Calculated properties

Crystal, Symmetry, Theory, States at the Fermi level [per eV per atom]
ZrTi4In, Cmmm, r2SCAN meta-GGA, 0.92
HfTi4N4, I4/m, r2SCAN meta-GGA, 0.48
Zn2Ga6Al3, No. 166, r2SCAN meta-GGA, 0.32
La4RhPt, P21/m, r2SCAN meta-GGA, 1.00
RbSrSnSe3, No. 63, r2SCAN+rVV10, 0.075
Cu3ZnTe4, No. 215, r2SCAN meta-GGA, 0.55
LaVAs3, No. 57, r2SCAN meta-GGA, 0.36
K2NbI8, No. 12, r2SCAN+rVV10, 0.19
Fe5CuAl6, No. 65, r2SCAN meta-GGA, 0.28
Sc2ZrSi2, P4/mbm, r2SCAN meta-GGA, 0.71
Nb4V2Zn3C3, No. 15, r2SCAN meta-GGA, 0.37
TiNb2Se2S4, No. 160, r2SCAN+rVV10, 0.33
MgIn4Bi2, Cmmm, r2SCAN+rVV10, 0.47
ZrIr2In7, No. 139, r2SCAN meta-GGA, 0.30
MnVSe4, No. 10, r2SCAN+rVV10, 0.36
ScPd5Ge, No. 123, r2SCAN meta-GGA, 0.17
BaRh3Si2, Imma, r2SCAN meta-GGA, 0.33
CaPdAuGe, No. 129, r2SCAN meta-GGA, 0.45
BaMg3In9, No. 12, r2SCAN meta-GGA, 0.40
VNiP2, Pnma, r2SCAN meta-GGA, 0.32
CaNi2P2, P4/nmm, r2SCAN meta-GGA, 0.59
La4Au3Sn, Pmm2, r2SCAN meta-GGA, 0.86
Sr3IrZn2, Pnma, r2SCAN meta-GGA, 0.60
LiSr2Pt4Si3, P-4m2, r2SCAN meta-GGA, 0.50
Ca3Zn4Al2, No. 12, r2SCAN meta-GGA, 0.43
Fe2RuPt8, C2/m, r2SCAN meta-GGA, 0.79
Fe6IrGe, No. 166, r2SCAN meta-GGA, 0.63
Nb4MoRu3, No. 47, r2SCAN meta-GGA, 0.88
Fe3Pd4Pt, No. 51, r2SCAN meta-GGA, 0.43
Pd8GaTe2, No. 71, r2SCAN meta-GGA, 0.51
VMn3Rh4, No. 47, r2SCAN meta-GGA, 0.43
ScIr6Al5, No. 71, r2SCAN meta-GGA, 0.16